Computed values

Q: What does r2SCAN+rVV10 give for orthorhombic Cl8 K2 Pb1 Pu1 (Pmmm, #47)?
A: The 300 K effective density of valence-band states N_V is 9.9e+19 cm^-3, the E(VB) − E(VB−1) in the spin channel of the valence-band maximum is 0.00 eV and the depth of the opposite-spin valence-band top below the VBM is 0.02 eV.

Task: estimate the r2SCAN with spin–orbit coupling result for CB electrons in trigonal Al2 Mg2 S3 Te2 (P-3m1, #164).
Answer: S (600 K, doping 1e+18 cm⁻³) -602 uV/K, S (600 K, doping 1e+19 cm⁻³) -404 uV/K, S (600 K, doping 1e+20 cm⁻³) -216 uV/K and S (600 K, doping 1e+21 cm⁻³) -73 uV/K

Task: estimate the r2SCAN with HSE06 band edges result for Mg_Sc in ReO3-type scandium trifluoride (remark: further charges may be stable).
Answer: (0/-1) thermodynamic transition level above the valence band edge 2.74 eV and (0/-1) thermodynamic transition level below the conduction band edge 6.06 eV

Q: What does rVV10 give for a 2D sheet of rhombohedral Cr2 O11 Ta2 (R-3m, #166) (1 layer)?
A: The cleavage energy is 0.38 J/m^2.

Q: What does PBEsol give for MgAl2O4 (R3m) (-1.2% uniaxial strain along [11-20])?
A: The strain-induced change in total energy is 1.169 meV/atom and the σ (uniaxial, tension positive) is -3.305 GPa.

Q: What does r2SCAN give for tetragonal Ga1 Ni5 Zn4 (P4/mmm, #123)?
A: The nickel 3d density of states at the Fermi energy per eV per nickel atom is 0.46, the zinc 3d density of states at the Fermi energy per eV per zinc atom is 0.010, the gallium 4s density of states at the Fermi energy per eV per gallium atom is 0.038 and the gallium 4p density of states at the Fermi energy per eV per gallium atom is 0.31.

Task: estimate the r2SCAN+rVV10 result for RbTl2Cu2Br7 (R32).
Answer: spontaneous magnetization 0.056 T and spin polarisation P(E_F) -95 %

Q: What does r2SCAN give for rhombohedral Au2 Y1 Zn1 (R-3m, #166)?
A: The density of states at the Fermi energy is 0.48 per eV per atom.